Calculated properties

| Crystal | Space group | Functional | Result |
|---|---|---|---|
| rhombohedral In₅NP₂As₂ | R3m | GGA-PBEsol | cell volume (hexagonal axes, 30 atoms) 730.9 Å³ |
| cubic Pd₇Te | Fm3̄m | r²SCAN | cell volume 501.4 Å³; number of formula units Z 4 |
| Mn2Ge | P63/mmc | MACE-MPA-0 (machine-learned potential) | cell volume (6 atoms) 78.11 Å³ |
| tetragonal Al₄CoPt₂ | P4/mmm | MACE-MPA-0 (machine-learned potential) | cell volume (Z = 1) 104.8 Å³ |